{"compound": "Mn8Sn2B3", "space_group": "Pmmn", "method": "DFT (r2SCAN)", "calculated SOC-corrected band gap [eV]": 0.00}
{"compound": "Na3YPa2Se6", "space_group": "#12", "method": "r2SCAN+rVV10", "calculated SOC-corrected band gap [eV]": 0.09}
{"compound": "Ir2InSi2", "space_group": "#139", "method": "DFT (r2SCAN)", "calculated SOC-corrected band gap [eV]": 0.00}
{"compound": "V5Mo2Ir", "space_group": "#139", "method": "DFT (r2SCAN)", "calculated SOC-corrected band gap [eV]": 0.00}
{"compound": "TiTaPd4", "space_group": "#123", "method": "DFT (r2SCAN)", "calculated SOC-corrected band gap [eV]": 0.00}
{"compound": "HfFeAl4", "space_group": "#51", "method": "DFT (r2SCAN)", "calculated SOC-corrected band gap [eV]": 0.00}
{"compound": "PdGeSb", "space_group": "#14", "method": "hybrid DFT (HSE06)", "calculated SOC-corrected band gap [eV]": 0.00}
{"compound": "BaRhSb", "space_group": "#14", "method": "hybrid DFT (HSE06)", "calculated SOC-corrected band gap [eV]": 0.00}
{"compound": "TaV2Te6", "space_group": "#12", "method": "r2SCAN+rVV10", "calculated SOC-corrected band gap [eV]": 0.00}
{"compound": "Mg2Sb", "space_group": "#129", "method": "hybrid DFT (HSE06)", "calculated SOC-corrected band gap [eV]": 0.00}
{"compound": "Ni2IrSn4", "space_group": "#12", "method": "DFT (r2SCAN)", "calculated SOC-corrected band gap [eV]": 0.00}
{"compound": "TaBSe", "space_group": "#166", "method": "hybrid DFT (HSE06)", "calculated SOC-corrected band gap [eV]": 0.00}
{"compound": "V1.25Ta0.75O5", "space_group": "#15", "system": "configurationally random alloy", "method": "hybrid DFT (HSE06)", "calculated SOC-corrected band gap [eV]": 3.06}
{"compound": "SrCaY2Te4", "space_group": "P2/m", "method": "hybrid DFT (HSE06)", "calculated SOC-corrected band gap [eV]": 0.00}
{"compound": "BiSb2", "space_group": "#8", "method": "hybrid DFT (HSE06)", "calculated SOC-corrected band gap [eV]": 0.00}
{"compound": "RhPtCu2", "space_group": "#166", "method": "DFT (r2SCAN)", "calculated SOC-corrected band gap [eV]": 0.00}
{"compound": "RaCm2Si2S8", "space_group": "Cc", "method": "r2SCAN+rVV10", "calculated SOC-corrected band gap [eV]": 2.46}
{"compound": "Ag2BiGeSe4", "space_group": "#31", "method": "hybrid DFT (HSE06)", "calculated SOC-corrected band gap [eV]": 0.00}
{"compound": "Sc0.067In0.933N", "space_group": "#186", "system": "configurationally random alloy", "method": "hybrid DFT (HSE06)", "calculated SOC-corrected band gap [eV]": 1.03}
{"compound": "La3Te", "space_group": "#62", "method": "r2SCAN+rVV10", "calculated SOC-corrected band gap [eV]": 0.00}
{"compound": "U2N2Po", "space_group": "#139", "method": "DFT (r2SCAN)", "calculated SOC-corrected band gap [eV]": 0.00}
{"compound": "Sr15MgSn16O48", "space_group": "I-42m", "method": "hybrid DFT (HSE06)", "calculated SOC-corrected band gap [eV]": 3.54, "density [g/cm3]": 6.36, "ΔE vs. competing phases [meV/atom]": 19}